DFT results

| crystal | space group | theory | result |
|---|---|---|---|
| Se4SnSr2 | P2_1/m | r2SCAN+rVV10 | electron density of states mass 0.44 m_e; effective density of conduction states at 300 K 7.3e+18 per cm³; distance to the next conduction band 0.11 eV; hole mass 0.60 m_e; hole density of states mass 1.0 m_e; effective density of valence states at 300 K 2.5e+19 per cm³ |
| Ge4RhSnY4 | C2/m | DFT (r2SCAN) | formation energy -0.92 eV per atom |